Calculated properties

GGA-PBEsol predicts that trigonal Ta3TiC2Sn2 in P3m1, #156 has a volume of the unit cell of 121.5 Å³, a number of formula units Z of 1 and a volume per atom of 15.19 Å³.
PET-OMAD-S (machine-learned potential) gives tetragonal Pb4Sn4S4TeSe3 in I4/mmm, #139 a volume of the unit cell of 855.6 Å³ and a number of atoms in the cell of 32.
GGA-PBEsol predicts that hcp Rb has a volume of the unit cell (2 atoms) of 173.2 Å³.
GGA-PBEsol predicts that tetragonal Pb3ZnSe4 in P4/mmm, #123 has a volume of the unit cell of 210.9 Å³, a number of atoms in the cell of 8 and a volume per atom of 26.36 Å³.
r2SCAN meta-GGA predicts that tetragonal Sc2Co5GaB2 in P4/mbm, #127 has a volume of the unit cell of 221.6 Å³ and a number of formula units Z of 2.
HSE06 hybrid DFT predicts that hexagonal Zr6FeAs2 in P-62m, #189 has a volume of the unit cell of 172.6 Å³, a number of formula units Z of 1 and a volume per atom of 19.18 Å³.
r2SCAN meta-GGA gives InS in R3m a volume of the unit cell (hexagonal axes, Z = 6) of 290.3 Å³.
GGA-PBEsol gives monoclinic Ti2Al3Si in Pm, #6 a volume of the unit cell of 91.29 Å³, a number of formula units Z of 1 and a volume per atom of 15.21 Å³.
optB86b-vdW gives A15 V3Sn a volume of the unit cell (8 atoms) of 119.5 Å³.
GGA-PBE gives rhombohedral CrMnPt2Cd2 in R3m, #160 (remark: not the ground state) a volume of the unit cell (hexagonal axes, 18 atoms) of 370.2 Å³.
r2SCAN+U predicts that trigonal LiBa3Mo2O9 in P-3m1, #164 has a volume of the unit cell of 202.7 Å³, a number of formula units Z of 1 and a volume per atom of 13.51 Å³.
vdW-DF2 gives trigonal Nb2C in P-3m1, #164 a volume of the unit cell (Z = 1) of 44.68 Å³.
r2SCAN meta-GGA predicts that Ba2SnN2 in Cmce has a volume of the unit cell (Z = 8) of 954.0 Å³ and a volume per atom of 23.85 Å³.
r2SCAN+U gives rhombohedral UPuCl6 in R-3, #148 a volume of the unit cell (hexagonal axes) of 753.1 Å³ and a number of formula units Z of 3.
r2SCAN meta-GGA predicts that monoclinic SnSi3 in P2/m, #10 has a volume of the unit cell of 1892 Å³, a number of formula units Z of 20 and a volume per atom of 23.65 Å³.
r2SCAN meta-GGA gives Ba2PrPaO6 in P21/c a volume of the unit cell (Z = 2) of 354.2 Å³.
GGA-PBEsol gives monoclinic Si2GeN4 in P2_1/m, #11 a volume of the unit cell of 155.2 Å³, a number of formula units Z of 2 and a volume per atom of 11.09 Å³.
GGA-PBEsol gives orthorhombic Y2Co4SiGeAs2 in Amm2, #38 a volume of the unit cell of 299.5 Å³ and a number of formula units Z of 2.
HSE06 hybrid DFT gives tetragonal Zr2Si2TeSe in P4mm, #99 a volume of the unit cell (6 atoms) of 121.9 Å³.
SCAN+rVV10 gives tetragonal Li2TlGaTe4 in I-4, #82 a volume of the unit cell (Z = 2) of 501.5 Å³.
GGA-PBEsol predicts that rock-salt InAs in Fm-3m has a volume of the unit cell of 180.6 Å³ and a number of formula units Z of 4.
SevenNet-l3i5 (machine-learned potential) gives rhombohedral MnCoNi6 in R-3m, #166 a volume of the unit cell (hexagonal axes) of 263.4 Å³ and a number of atoms in the cell of 24.
rVV10 gives MgGeTe2 in P63mc a volume of the unit cell (Z = 2) of 265.6 Å³.
PET-OMat-S (machine-learned potential) gives tetragonal Cs2NiO2 in I4/mmm, #139 a volume of the unit cell (10 atoms) of 272.4 Å³ and a volume per atom of 27.24 Å³.